Q: What does MPB, on r2SCAN with the gap of HSE06 give for orthorhombic NaLaSiO4 (Pnma)?
A: The shortest wavelength with anomalous dispersion in a waveguide is 605 nm.